Sr2NiTeO6 in P-1, #2 by HSE06 => formation energy -2.05 eV per atom
Ni3In2Bi in P6/mmm, +2.25% biaxial strain in the (0001) plane by OFR2 => volume 17.9 Å³ per atom
Ta4BTe8 in Pbam, #55 by r2SCAN+rVV10 => wavelength (dip in reflectance) 650 nm, reflectance (dip in reflectance) 37 %
AgAlGeTe4 in I-4 by HSE06 => volume 31.7 Å³ per atom
PtCu4Ga in P-3m1, #164 by r2SCAN => electrons per atom (filled shells, Pt 5d) 9.2, band centre from the Fermi level (filled shells, Pt 5d) -3.67 eV, electrons per atom (filled shells, Cu 3d) 9.8, band centre from the Fermi level (filled shells, Cu 3d) -3.07 eV, electrons per atom (filled shells, Ga 4s) 1.3, band centre from the Fermi level (filled shells, Ga 4s) -7.62 eV
CaAg5F8 in I-4, #82 by HSE06 => sizes of the largest moments within atomic spheres (Ag) 0.59 μB
ordered Bi2Se1.5S1.5 in Pmc2_1, #26, interstitial Se by r2SCAN+rVV10 with HSE06 band edges (remark: further charges may be stable) => transition level above valence band (+4/+2) 0.28 eV, transition level below conduction band (+4/+2) 1.41 eV, transition level above valence band (+2/0) 0.80 eV, transition level below conduction band (+2/0) 0.89 eV
TiRuSi in Pnma by r2SCAN + SOC (remark: The undoped crystal's own electrons and holes change the coefficient by 10 μV/K or more up to 10²¹ per cm³ at 300 K, up to 10²¹ at 600 K and up to 10²¹ at 900 K, and the second set's often at heavier doping and lower temperature too. Those values, of which some even have their sign reversed, hang on the overlap, and on giving electrons and holes the same relaxation time. HSE06 gives these bands no gap) => undoped conductivity over relaxation time (c, 300 K) 45 ×10¹⁸ per Ω m s, undoped conductivity over relaxation time (c, 600 K) 49 ×10¹⁸ per Ω m s, undoped conductivity over relaxation time (c, 900 K) 58 ×10¹⁸ per Ω m s
amorphous Ge50As12Te38 by r2SCAN+rVV10 (remark: a learned potential made the glass) => harmonic heat capacity (100 K) 0.196 J/(g K), harmonic heat capacity (150 K) 0.229 J/(g K), harmonic heat capacity (200 K) 0.243 J/(g K), harmonic heat capacity (250 K) 0.251 J/(g K), harmonic heat capacity (300 K) 0.255 J/(g K), harmonic heat capacity (400 K) 0.260 J/(g K)
CdSnP2 in P-4m2, #115, temperature: 300 by r2SCAN+rVV10 => lattice thermal conductivity along c at 300 K by the Boltzmann equation in r2SCAN 17.01 W/(m K); vs expt.: CdSnP2 (chalcopyrite, I-42d): thermal conductivity = 14 W/(m K) (300 K)
AsP in P-3m1, #164 by r2SCAN+rVV10 => states at the Fermi level 0.058 per eV per atom
Ba2MgAg3In4 in P-4m2, #115 by r2SCAN => formation energy -0.36 eV per atom
Y3Mg3Pd2Ga in P-62m, #189 by r2SCAN => unscreened plasma energy of free electrons 3.79 eV, least unscreened plasma energy over polarisations 2.69 eV, lowest plasmon 12.02 eV, plasmonic quality −ε1/ε2 at 633 nm 0.28, sunlight absorbed by an opaque piece 37 %, daylight through a 10 nm film 26 %
C10H4Cl4N2O2 in C2/c, #15, at 3 GPa by HSE06+D3(BJ) => calculated band gap 3.37 eV
SnHfSiGeO7 in P1, #1, -2.4% uniaxial strain along [001] by PBEsol => static dielectric constant 20.2
Co2PtSi4 in R-3m, #166 by r2SCAN => field gradient Vzz (Co) -3.36 ×10²¹ V/m², field gradient's asymmetry (Co) 0.00, quadrupole coupling size (Co) 34.2 MHz, highest NQR line (Co) 7.32 MHz